Simulation summary

formula & system & method & paramagnet's largest lasting local moment along one axis by DMFT [μB] & largest instantaneous local moment along one axis by DMFT [μB] \\
\hline
orthorhombic La$_{2}$CuO$_{4}$ & double counting: following, kelvin: 600 & PBEsol+DMFT at 600 K, paramagnetic & 0.80 & 0.92 \\